DFT results

TiCrN2 (Imma) / DFT-LDA (remark: another spin order may be lower) / total magnetic moment 1.99 μB per formula unit
tetragonal K4Os2TaNbO12 (I41/amd) / HSE06+D3 / total magnetic moment 0.00 μB per formula unit
trigonal CoCu (P3m1) / DFT (PBE) / total magnetic moment 1.60 μB per formula unit
rhombohedral FeCl2F6 (R-3) / OFR2 (remark: another spin order may be lower) / total magnetic moment 2.00 μB per formula unit
trigonal RbScW2O8 (rubidium scandium double tungstate) (P-3m1) / r2SCAN meta-GGA / total magnetic moment 0.00 μB per formula unit
rhombohedral LiBaLaTeO6 (R3) / r2SCAN meta-GGA / total magnetic moment 0.00 μB per formula unit
PuOs2Ge2 (I4/mmm) / MGGAC (remark: another spin order may be lower) / total magnetic moment 5.33 μB per formula unit
Cs4V2S5 (Cm) / optB88-vdW (remark: another spin order may be lower) / total magnetic moment 4.00 μB per formula unit
hexagonal ZrMn6GaSn5 (P-6m2) / r2SCAN meta-GGA / total magnetic moment 0.00 μB per formula unit
La12Ni6Ga (Im-3) / r2SCAN meta-GGA / total magnetic moment 0.00 μB per formula unit
rhombohedral Ru3Ir2Co2 (R-3m) / optB86b-vdW (remark: another spin order may be lower) / total magnetic moment 2.91 μB per formula unit
monoclinic BiI (bismuth monoiodide) (P21/m) / r2SCAN+rVV10 / total magnetic moment 0.00 μB per formula unit
orthorhombic SrHgSe2 (Pmc21) / r2SCAN+rVV10 / total magnetic moment 0.00 μB per formula unit
Ni6Al2C (Fm-3m) / r2SCAN meta-GGA / total magnetic moment 0.00 μB per formula unit
orthorhombic NbNiTe2 (Pmna) / r2SCAN+rVV10 / total magnetic moment 0.00 μB per formula unit
thortveitite-type cobalt(II) pyrophosphate / DFT (PBEsol) (remark: other calculations of this phase find no net moment) / total magnetic moment 6.00 μB per formula unit
monoclinic V4MnFe (C2/m) / r2SCAN meta-GGA / total magnetic moment 0.00 μB per formula unit
triclinic KPOF5 (P-1) / r2SCAN+rVV10 / total magnetic moment 0.00 μB per formula unit
orthorhombic Cs2CoBr4Cl2 (Immm) / r2SCAN+U+rVV10 / total magnetic moment 1.18 μB per formula unit
triclinic Hg8Cd7NbTe8S8 (P1) / r2SCAN+rVV10 (remark: the magnetic order is undecided) / total magnetic moment 0.00 μB per formula unit
Ta4SiB5 (Cmcm) / r2SCAN meta-GGA / total magnetic moment 0.00 μB per formula unit
hexagonal BaSrCu4 (P6/mmm) / r2SCAN meta-GGA / total magnetic moment 0.00 μB per formula unit
tetragonal BaMn2As2O (P4/mmm) / DFT (PBEsol) / total magnetic moment 0.00 μB per formula unit
VNbO4 (Cmmm) / DFT-LDA (remark: other calculations of this phase find no net moment) / total magnetic moment 1.77 μB per formula unit